Calculated properties

GaAuPd2Sc4 in R-3m, #166, (10-10) surface plane, thickness t = 4.0 Å | HSE | DOS near EF (about ±0.2 eV) 0.721 states/eV per atom
In4Sr in I4/mmm, #139, constrained to the KIn4 lattice | r²SCAN+SOC | DOS near EF (about ±0.2 eV) 0.262 states/eV per atom
PtSnTiTe6 in Cm, #8, -3.6% equibiaxial strain in (010), other strain components zero | MGGAC | DOS near EF (about ±0.2 eV) 0.077 states/eV per atom
InCa2 in Cmcm, #63 | DFT-LDA (remark: doubtful) | DOS near EF (about ±0.2 eV) 0.776 states/eV per atom
FeSb2 in I4/mcm | MS-B86bl | DOS near EF (about ±0.2 eV) 0.473 states/eV per atom | spin polarization around the Fermi energy -17.50 % | max. atomic spin moment ms 2.539 Bohr magnetons
Nb2TaHfS8 in C2/m, #12, 2D sheet, 2 monolayers | MS0 | DOS near EF (about ±0.2 eV) 0.347 states/eV per atom
CrCaF6 in Fm-3m, #225 | r²SCAN | DOS near EF (about ±0.2 eV) 0.931 states/eV per atom | spin polarization around the Fermi energy 100 % | max. atomic spin moment ms 2.010 Bohr magnetons
Ga3Ni2Ru in P4/mmm, #123, (110) surface plane, thickness t = 8.5 Å | r²SCAN | DOS near EF (about ±0.2 eV) 0.412 states/eV per atom
VPd2Al in Fm-3m | SCAN+rVV10 (remark: not the ground state) | DOS near EF (about ±0.2 eV) 0.666 states/eV per atom | average Fermi velocity 4.292 10⁵ m/s | spin polarization around the Fermi energy 32.21 % | max. atomic spin moment ms 1.926 Bohr magnetons
Mg2Pt3Fe in P4/mmm, #123 | r²SCAN | DOS near EF (about ±0.2 eV) 0.518 states/eV per atom | spin polarization around the Fermi energy -45.96 % | max. atomic spin moment ms 3.464 Bohr magnetons
GaZn2La3 in P4/mmm, #123 | GGA-PBEsol | DOS near EF (about ±0.2 eV) 1.038 states/eV per atom | Hill-averaged shear modulus GH 25.98 GPa | isotropic Young's modulus in the Voigt–Reuss–Hill (VRH) scheme 67.08 GPa | c11 73.21 GPa | c12 42.57 GPa | c13 43.74 GPa
ZrHf3CN3 in Pm-3m, #221 | AM05 | DOS near EF (about ±0.2 eV) 0.268 states/eV per atom
SnHf3 in P63/mmc, #194 | vdW-DF-cx | DOS near EF (about ±0.2 eV) 0.744 states/eV per atom
La6GeSe5 in C2/m, #12, (010) surface plane, thickness t = 6.4 Å | r²SCAN | DOS near EF (about ±0.2 eV) 0.393 states/eV per atom
Ru2HfSi2 in I4/mmm, #139 | HSE | DOS near EF (about ±0.2 eV) 0.237 states/eV per atom
FeSi in Pm-3m, #221, (001) plane strained biaxially by +3% | MVS | DOS near EF (about ±0.2 eV) 0.471 states/eV per atom